First-principles data

Task: estimate the r²SCAN+rVV10 result for cadmium(II) chloride (R3̄m).
Answer: volume of the conventional unit cell (hexagonal axes, Z = 3) 222.0 Å³

Q: What does PET-OMAD-S (machine-learned potential) give for BaSrAs₂ (P6̄m2)?
A: The cell volume is 130.1 Å³ and the number of atoms in the cell is 4.

Q: What does MS-B86bl give for YInF₆ (Fm3̄m)?
A: The cell volume V is 630.6 Å³ and the number of formula units Z is 4.

Q: What does DFT (r2SCAN) give for chalcopyrite magnesium germanium arsenide?
A: The unit-cell volume is 394.3 Å³, the number of atoms in the cell is 16 and the volume per atom is 24.64 Å³.

Q: What does r²SCAN+rVV10 give for Zn₂Ga(BC₄N₄)₃(CN)₄ (P3m1)?
A: The volume of the unit cell (Z = 1) is 606.1 Å³.

Task: estimate the DFT (LDA) result for GaAlN₂ (P3m1).
Answer: unit cell volume 130.8 Å³ and number of formula units Z 3

Q: What does DFT (PBE) give for Y₂CoIn₈ (P4/mmm)?
A: The unit cell volume is 258.8 Å³, the number of formula units Z is 1 and the volume per atom is 23.53 Å³.

Q: What does PET-OMat-S+D3(BJ) (machine-learned potential) give for Sn₂Cd₂ZnTe₅ (R3m)?
A: The conventional cell volume (hexagonal axes, 30 atoms) is 1101 Å³.

Task: estimate the DFT (PBEsol) result for HfRhP (Pnma).
Answer: volume of the conventional unit cell 176.2 Å³ and number of formula units Z 4

Q: What does PBE+D3(BJ) give for V2W2SSe7 (P3m1)?
A: The unit cell volume is 230.4 Å³, the number of atoms in the cell is 12 and the volume per atom is 19.20 Å³.

Task: estimate the DFT (r2SCAN) result for barium carbonate (Imm2).
Answer: conventional cell volume (10 atoms) 160.8 Å³

Task: estimate the rMS-RPBEl result for inverse perovskite Er₃InN.
Answer: unit cell volume (5 atoms) 111.4 Å³

Task: estimate the DFT (r2SCAN) result for NaLaHfSnO6 (R3).
Answer: volume of the conventional unit cell (hexagonal axes, Z = 3) 391.8 Å³ and volume per atom 13.06 Å³

Task: estimate the DFT (PBEsol) result for NiPt2AgAl4 (Pmmm).
Answer: volume of the conventional unit cell 112.3 Å³ and number of formula units Z 1

Q: What does vdW-DF-C09 give for Na₄CuPdF₈ (P1̄)?
A: The cell volume V (14 atoms) is 177.1 Å³.

Q: What does DFT (r2SCAN) give for Sr4PtCu3 (Pmm2)?
A: The conventional cell volume is 221.6 Å³, the number of atoms in the cell is 8 and the volume per atom is 27.70 Å³.

Q: What does mBEEF give for CaZrPt₂Al (I4̄m2)?
A: The volume of the conventional unit cell (10 atoms) is 205.7 Å³ and the volume per atom is 20.57 Å³.

Task: estimate the PBE+D3(BJ) result for InB2As3 (P-3m1).
Answer: cell volume V (12 atoms) 207.5 Å³ and volume per atom 17.29 Å³

Q: What does DFT (r2SCAN) give for Ru₂Be₂Al (P4/mbm)?
A: The unit cell volume is 109.4 Å³ and the number of atoms in the cell is 10.

Q: What does hybrid DFT (HSE06) give for L12-ordered CoPt₃?
A: The volume of the conventional unit cell is 58.49 Å³ and the number of atoms in the cell is 4.

Q: What does PET-OMat-S (machine-learned potential) give for zincblende magnesium telluride?
A: The cell volume (Z = 4) is 276.3 Å³ and the volume per atom is 34.54 Å³.

Task: estimate the DFT (r2SCAN) result for Sr₂InGe₃ (P3m1).
Answer: unit cell volume 163.3 Å³ and number of atoms in the cell 6

Task: estimate the DFT (PBEsol) result for α-zirconium (P6₃/mmc).
Answer: volume of the conventional unit cell (2 atoms) 44.98 Å³ and volume per atom 22.49 Å³

Q: What does r²SCAN+rVV10 give for C₇H₁₄BiNO₂S₂ (P2₁)?
A: The unit cell volume is 544.3 Å³ and the number of formula units Z is 2.

Task: estimate the DFT (PBEsol) result for cubic barium titanium oxide (Pm3̄m).
Answer: unit cell volume (Z = 1) 62.56 Å³

Task: estimate the hybrid DFT (HSE06) result for Si₄Ge₂SnC (Cm).
Answer: volume of the conventional unit cell 319.0 Å³, number of atoms in the cell 16 and volume per atom 19.94 Å³

Q: What does DFT (r2SCAN) give for MnPt₄Cu₃ (I4/mmm)?
A: The volume of the conventional unit cell (16 atoms) is 220.2 Å³.

Q: What does DFT (r2SCAN) give for TlCuW₂O₈ (P1̄)?
A: The volume of the unit cell (12 atoms) is 151.6 Å³.

Task: estimate the MACE-MPA-0 (machine-learned potential) result for Y2N (R-3m).
Answer: unit cell volume (hexagonal axes, Z = 3) 188.1 Å³

Q: What does DFT (r2SCAN) give for Ag4Cu2Ni3 (Cm)?
A: The cell volume V is 247.1 Å³ and the number of atoms in the cell is 18.

Task: estimate the DFT (r2SCAN) result for MgInAlTe₄ (I4̄).
Answer: unit-cell volume 479.9 Å³, number of atoms in the cell 14 and volume per atom 34.28 Å³

Task: estimate the DFT (r2SCAN) result for SrHF (P4/nmm).
Answer: unit cell volume 95.64 Å³ and number of atoms in the cell 6